Simulation summary

We ran r2SCAN+U on CrTi23O48 [Cm] (remark: the magnetic order is undecided) and found that its net magnetic moment is 2.00 μB/formula unit. We ran DFT (r2SCAN) on Rb3Ni2F9 [P6_3/mmc] (remark: another spin order may be lower) and found that its magnetic moment per formula unit is 2.00 μB. We ran DFT (r2SCAN) on Hf4BC3 [Pm-3m] and found that its total magnetic moment per formula unit is 0.00 μB. When Tb32GaPo31 [Pm-3m] is calculated with r2SCAN+rVV10 (remark: 4f moments left out), the total spin moment is 0.00 μB per formula unit. We ran r2SCAN+rVV10 on Mg2WSe4 [Cm] and found that its magnetic moment is 0.00 μB/formula unit. When WB3As5 [P6_3mc] is calculated with DFT (r2SCAN), the total magnetic moment per formula unit is 0.00 μ_B. We ran DFT (r2SCAN) on Lu2ReO4F5 [C2/c] and found that its total spin moment per formula unit is 0.00 μB. We ran DFT-PBEsol on CaNiIn4 [Cmcm] and found that its net moment per formula unit is 0.00 μB. We ran DFT-PBE on UTiSb [P4/nmm] and found that its magnetic moment per formula unit is 0.00 μB. We ran DFT (r2SCAN) on KN3 [P2/m] and found that its net moment per formula unit is 0.00 μB. When Na5UO6 [C2/m] is calculated with DFT (r2SCAN), the magnetic moment per formula unit is 1.00 μB. We ran r2SCAN+U on Y2MgCoO6 [P2_1/c] and found that its magnetic moment per formula unit is 0.00 μB.